* TiPt₃S₃Se₅ in Cm, monoclinic, tellurium incorporated on the selenium sublattice (site 5 of 5), 1/10 substitution: rVV10 (remark: doubtful: it relaxed to a cell whose proportions differ from the given one's by over 8%) density of states within about 0.4 eV of the Fermi energy 0.242 states/eV per atom
* amorphous Al2O3, Se on O's site: hybrid DFT (HSE06) (remark: this method missed its lab check; a learned potential made the glass) SD of vertical charge transition level from E_VBM across defect sites (q: +2 → +1) 0.63 eV, SD of vertical charge transition level from E_VBM across defect sites (q: +1 → 0) 0.16 eV, SD of vertical charge transition level from E_VBM across defect sites (q: 0 → +1) 0.24 eV
* CrIrSe₄ in P2₁/c, monoclinic: DFT (r2SCAN) V_zz at the Cr nucleus 0.91 ×10²¹ V/m², quadrupole asymmetry parameter for chromium 0.41, magnitude of the Cr quadrupole coupling constant 3.30 MHz, position of the highest-frequency peak in the chromium NQR spectrum 1.69 MHz
* 2H β-GaSe: r2SCAN+rVV10 and r2SCAN valence-band Fröhlich constant 0.539, hole-polaron binding energy E_b 17 meV, polaron-renormalised hole mass 0.39 m_0, mean energy of the longitudinal polar phonons 31 meV
* RbNbF₆ in R3̄, rhombohedral: hybrid DFT (HSE06) calculated bandgap 7.62 eV
* K6CoSe4 in P63mc: r2SCAN+rVV10 centroid of the K-projected phonon DOS 115 cm^-1, centroid of the Co-projected phonon DOS 158 cm^-1, centroid of the Se-projected phonon DOS 110 cm^-1
* L12 TiCo₃, (1 0 0) slab, terminated by 2 Co, with TiCo beneath: DFT (r2SCAN) WF 4.09 eV
* C14H24Cu2O18 in P-1: r2SCAN+rVV10 E above hull 106 meV per atom, cohesive energy 4.63 eV atom⁻¹, density 1.97 g cm⁻³